DFT results

Task: estimate the r²SCAN result for pyrochlore holmium titanate (remark: 4f levels left out).
Answer: ΔE_hull 14 meV atom⁻¹ and ρ_calc 7.03 g/cc
In the lab, Ho2Ti2O7 (Fd-3m) shows a density of 6.94 g/cm³.